crystal of germanium grown at 600 °C with gallium impurities at a density of 10^20.12 cm⁻³ by HSE (25% exact exchange in Si, 33% in Ge) defect energies in mass action (remark: an upper limit) -> log10 of the compensating charge density in cm⁻³ 12
CuGaO2–CuScO2 alloy (35% CuScO2) doped with Na to 10^17.7 cm⁻³, grown at 950 °C, anion share 0.5, copper share 0.6 and a hydrogen partial pressure of 10^0 bar, with a post-growth anneal at 500 °C by r2SCAN (remark: hydrogen from H2 or its compound with the anion, whichever gives it the lower chemical potential) -> log10 of the compensating charge density in cm⁻³ 15.32